Simulation summary

When Nb3V2Mo (Cmmm, no. 65) is calculated with r2SCAN, the molybdenum electric field gradient (V_zz) is 1.64 ×10²¹ V/m², the molybdenum electric field gradient (EFG) asymmetry parameter is 0.61, the absolute value of eQV_zz/h at the molybdenum nucleus is 0.871 MHz and the highest Mo NQR frequency is 0.246 MHz.
We ran r2SCAN+rVV10 with HSE06 band edges on the Sr2NI(0001) [R-3m]/Ge(100) [Fd-3m] interface and found that its valence band offset E_v(Sr2NI) − E_v(Ge) is -1.71 eV and its conduction band offset E_c(Sr2NI) − E_c(Ge) is 0.423 eV.
When Ca2Zn12Ga5 (R-3m, no. 166) is calculated with r2SCAN, the real part of the dielectric function at 633 nm is -20 and the imaginary part of the dielectric constant at a wavelength of 633 nm is 36.
We ran r2SCAN+rVV10 on Ra2ZnBi2 (Ibam, no. 72) and found that its heat of formation is -0.84 eV/atom.
When conduction-band electrons in Sb2Se2S (R3m, no. 160) is calculated with HSE06 + SOC, the Seebeck coefficient α for a doping density of 1e+18/cm³ at 600 K is -421 μV K⁻¹, the Seebeck coefficient α for a doping density of 1e+19/cm³ at 600 K is -242 μV K⁻¹ and the Seebeck coefficient α for a doping density of 1e+20/cm³ at 600 K is -101 μV K⁻¹.
We ran Boltzmann equation in PET-MAD, on a structure that the potential relaxed and DFT didn't on CuAl3As2Te2 (P-4m2, no. 115) (temperature: 300, grain: 20) and found that its MLIP-BTE ⟨κ_lat⟩ at 300 K is 14.91 W/(m·K), its lattice thermal conductivity (LTC) along the highest-LTC direction, MLFF-based BTE, 300 K is 17.47 W/(m·K), its MLIP-BTE phonon thermal conductivity at 300 K, minimised over all directions is 9.80 W/(m·K), its ratio of maximum to minimum directional lattice thermal conductivity at 300 K from the Boltzmann transport equation with a machine learning interatomic potential is 1.78, its isotopically pure mean κ_L at 300 K (MLIP, BTE) is 15.31 W/(m·K) and its mean relative phonon linewidth at 300 K (BTE, machine-learning potential) is 0.60 %.
We ran r2SCAN+rVV10 on RbBi2 (Fd-3m, no. 227) and found that its Fermi-level DOS projected onto Bi 6s orbitals (per eV per Bi atom) is 0.030 and its Fermi-level DOS projected onto Bi 6p orbitals (per eV per Bi atom) is 0.53.
We ran HSE06 on MgInBi (Pnma, no. 62) and found that its calculated bandgap is 0.00 eV.
We ran r2SCAN on Ba2TcO4 (I4/mmm, no. 139) and found that its valence-band hole effective mass within the ab plane is 1.3 m_e.
We ran r2SCAN on Ba3RuP3 (P-1, no. 2) and found that its heat of formation is -1.14 eV/atom.
We ran r2SCAN+rVV10 on tetragonal lead tin tetrafluoride and found that its cell volume per atom is 15.6 Å³ per atom.
We ran r2SCAN on SrRh2O4 (Pmmn) and found that its electron effective mass is 1.10 m_e.